Within r2SCAN+rVV10, C11H17N5S2 [P-1, #2] is found to have a bulk modulus of 12 GPa.
Ge_Si at the WSi2(110)/Si(001) interface (1.12×10¹⁴ cm⁻²) was studied in DFT-HSE06 (remark: an idealized interface; the same calculation in r2SCAN failed its lab check), where its segregation energy from bulk Si equals -0.12 eV, its energy to transfer the dopant from the WSi2 interior to the interface equals -0.83 eV, its E(impurity in WSi2) − E(impurity in Si) equals 0.71 eV and its ΔΦ_Bn (doped − undoped) equals -0.01 eV.
Within DFT-PBEsol, a neutral niobium vacancy (9-fold site) in Nb4Ru5Ir [P-1, #2] (calculated in a cell of 30 atoms) is found to have a DOS near E_F (about ±0.4 eV) of 0.769 states/eV per atom.
MgZn2N2 [P-3m1, #164] was studied in DFT-r2SCAN, where its root mean square atomic displacement (Mg, ∥ c, 298 K) equals 0.095 angstrom, its rms displacement of Mg perpendicular to c at 298 K equals 0.103 angstrom, its root mean square atomic displacement (Zn, ∥ c, 298 K) equals 0.109 angstrom, its rms displacement of Zn perpendicular to c at 298 K equals 0.082 angstrom, its root mean square atomic displacement (N, ∥ c, 298 K) equals 0.100 angstrom and its rms displacement of N perpendicular to c at 298 K equals 0.073 angstrom.
A neutral N vacancy in Li14P2N6O3 [P-3] (25-atom cell) was studied in DFT-r2SCAN, where its maximum atomic displacement in the host lattice equals 0.182 angstrom.
Within DFT-r2SCAN, Cu6AuGe2 [Immm, #71] is found to have an ε_2^inter(0.5 eV) of 82, an ε_2^inter(0.75 eV) of 67, an ε_2^inter(1 eV) of 42, an ε_2^inter(1.25 eV) of 35, an ε_2^inter(1.5 eV) of 27 and an ε_2^inter(2 eV) of 19.
Within LAK, tetragonal spinel ZnMn2O4 is found to have a formation energy of -2.1 eV/atom. Experimentally, it has a formation enthalpy of -1337 kJ/mol (hetaerolite, 298.15 K).
Within DFT-r2SCAN, Zr3RhIrAuZn3 [P-6, #174] is found to have an occupation n_5d per Au atom of 9.7, a centre of gravity of the occupied Au 5d states with respect to the Fermi energy of -5.30 eV, an occupation n_3d per Zn atom of 9.9 and a centre of gravity of the occupied Zn 3d states with respect to the Fermi energy of -7.33 eV.
Ba5MgIn2 [I4/mcm, #140] was studied in DFT-r2SCAN, where its Bader partial charge averaged over Ba sites equals 0.97 e, its Bader partial charge averaged over Mg sites equals -1.52 e and its Bader partial charge averaged over In sites equals -1.67 e.
Rb3Rh2H9 [P63/mmc] was studied in r2SCAN shifted to the HSE06 gap, where its n_⊥c (λ = 589 nm) equals 1.75 and its real part of the refractive index for E ∥ c at 589 nm equals 1.97.
the (010) SrTa2O6 surface [C2/m, #12] (SrTa2O6 termination above SrTa2O6, from the bulk band edges) was studied in DFT-r2SCAN, where its valence band maximum below the vacuum level equals 7.0 eV.
LaSiO3F [P-62c, #190] was studied in HSE06 with spin-orbit coupling, where its E_g,dir − E_g (HSE06+SOC) equals 0.10 eV and its E_g(HSE06) − E_g(HSE06+SOC) equals 0.00 eV.